DFT results

Calculations on electrons in Hg4Se3S (space group Pmn21) with HSE06 with spin–orbit coupling yield a S (300 K, doping 1e+18 cm⁻³) of -85 μV K⁻¹ and a S (300 K, doping 1e+19 cm⁻³) of -37 μV K⁻¹.
With r²SCAN, we obtain for TiMnRhGe (space group F-43m, #216) an atomic volume of 13.1 Å³/atom.
Calculations on Mn4CoZnN2 (space group P-6m2, #187) with r²SCAN yield a ρ × λ (worst axis) of 60.6 ×10⁻¹⁶ Ω m².
Calculations on KMgAsO4 (space group Pna21, #33) with HSE yield a calculated lowest direct bandgap of 5.49 eV.
Calculations on Sr2CoPdO5 (space group Cmc21, #36) with r²SCAN+U yield an effective mass of holes in the c direction of 5.6 m_0, a hole effective mass along [010] of 14 m_0 and an a-axis hole effective mass of 21 m_0.
With r²SCAN, we obtain for Ba2IrAuGe (space group P4/nmm, #129) a calculated band gap with SOC of 0.00 eV.
With r²SCAN, we obtain for ordered Ga0.75Al0.25P0.5As0.5 (space group Cm, #8) an atomic volume of 21.5 Å³/atom.
Calculations on Y4Cu3Ag (space group Pmmm, #47) with r²SCAN (remark: metallic, and in good metals electrons carry most of the heat) yield a bulk-to-shear modulus ratio of 2.12, a compressional wave velocity of 4.38 km s⁻¹, a shear-wave speed c_s of 2.36 km s⁻¹, an average sound velocity of 2.63 km s⁻¹, a θ_D of 281 K and a glass limit of κ_lat of 0.65 W/(m·K).
Calculations on RaMnF4 (space group Cmc21, #36) with r²SCAN+U yield an electron mass parallel to the b-axis of 0.46 m_0, a m_e*[001] of 0.47 m_0 and an electron effective mass along the a axis of 0.50 m_0.
Calculations on ScFeRh4Al2 (space group P4/mmm, #123) with r²SCAN yield an E_f of -0.94 eV per atom.
Calculations on Ag(111) deposited on NaCl(001) with r²SCAN+rVV10 yield an interlayer distance at the interface of 3.12 angstrom.
With r²SCAN, we obtain for Zr3GaCN (space group P-3m1, #164) an ε_1 at 633 nm of 1.1 and an imaginary part of the dielectric function at 633 nm of 20.
Calculations on Y2RuFeZn (space group Imm2, #44) with r²SCAN yield a density of electronic states g(E) within roughly 0.2 eV on either side of the Fermi level of 0.646 states/eV per atom, a near-E_F spin polarization of -8.47 % and a highest spin magnetic moment among all atomic sites of 2.595 Bohr magnetons.
Calculations on electrons in TeSeO (space group P21/m, #11) with r²SCAN with spin–orbit coupling yield a S (900 K, doping 1e+18 cm⁻³) of -639 μV K⁻¹, a S (900 K, doping 1e+19 cm⁻³) of -442 μV K⁻¹, a S (900 K, doping 1e+20 cm⁻³) of -256 μV K⁻¹ and a S (900 K, doping 1e+21 cm⁻³) of -122 μV K⁻¹.
Calculations on W7Ge (space group I4/mmm) with DFT-LDA yield a density of electronic states g(E) within roughly 0.2 eV on either side of the Fermi level of 0.536 states/eV per atom.
Calculations on MgAu2F8 (space group P21/c) with r²SCAN yield a first-order pressure coefficient of the electronic gap of -31.6 meV/GPa, a calculated slope of E_g versus the natural logarithm of volume of 0.70 eV, a calculated slope of the minimum direct gap vs. ln(V/V_0) of 0.89 eV and a K of 22.2 GPa.